{"compound": "ZrTi2InC (zirconium titanium indium carbide)", "space_group": "P4/mmm, no. 123", "method": "WC", "unit cell volume (Z = 1) [Å³]": 81.39}
{"compound": "FeAl2", "space_group": "P4/mmm", "method": "r2SCAN", "unit cell volume (3 atoms) [Å³]": 46.35, "volume per atom [Å³]": 15.45}
{"compound": "ZrNbGe (zirconium niobium germanide)", "space_group": "I4/mmm, no. 139", "method": "r2SCAN", "cell volume V [Å³]": 223.2, "number of formula units Z": 4}
{"compound": "IrPtSi2 (iridium platinum silicide)", "space_group": "Pmc2_1, no. 26", "method": "PBEsol", "unit cell volume [Å³]": 116.2, "number of formula units Z": 2}
{"compound": "CaHf4O9 (calcium hafnium oxide)", "space_group": "P-1, no. 2", "method": "r2SCAN", "unit cell volume (28 atoms) [Å³]": 333.5, "volume per atom [Å³]": 11.91}
{"compound": "intermetallic PdAuIn2", "space_group": "P4/mmm, no. 123", "method": "HSE06", "unit-cell volume (4 atoms) [Å³]": 74.75}
{"compound": "ordered BiSb0.75As0.25", "space_group": "R3m, no. 160", "method": "PBEsol", "unit cell volume (hexagonal axes, 24 atoms) [Å³]": 751.9, "volume per atom [Å³]": 31.33}
{"compound": "intermetallic ErCuSn", "space_group": "F-43m, no. 216", "method": "SevenNet-0 (machine-learned potential)", "cell volume [Å³]": 267.8, "number of formula units Z": 4, "volume per atom [Å³]": 22.31}
{"compound": "wurtzite GaP", "space_group": "P6_3mc, no. 186", "method": "PET-OMat-S (machine-learned potential)", "unit cell volume [Å³]": 83.62, "number of formula units Z": 2}
{"compound": "LiLa4Au2As8", "space_group": "P1", "method": "r2SCAN", "conventional cell volume [Å³]": 354.8, "number of atoms in the cell": 15, "volume per atom [Å³]": 23.65}
{"compound": "SrLa2In", "space_group": "Fm-3m", "method": "PET-MAD-S 1.6 (machine-learned potential)", "volume of the unit cell [Å³]": 532.8, "number of formula units Z": 4}
{"compound": "intermetallic SrHfPtAu2", "space_group": "C2/c, no. 15", "method": "r2SCAN", "unit cell volume (160 atoms) [Å³]": 3600}
{"compound": "intermetallic Ir2Hg5", "space_group": "C2/m, no. 12", "method": "vdW-DF3-opt2", "unit-cell volume (14 atoms) [Å³]": 313.8}
{"compound": "intermetallic CaMgPb", "space_group": "Pnma, no. 62", "method": "r2SCAN", "unit-cell volume [Å³]": 332.9, "number of atoms in the cell": 12}
{"compound": "Zr3TiO8 (zirconium titanium oxide)", "space_group": "Pm-3m, no. 221", "method": "rigid-ion Morse (force field)", "unit cell volume [Å³]": 129.5, "number of formula units Z": 1, "volume per atom [Å³]": 10.79}
{"compound": "In2PbSe2Te2", "space_group": "I-4m2, no. 119", "method": "MACE-MPA-0 (machine-learned potential)", "volume of the unit cell (14 atoms) [Å³]": 449.1}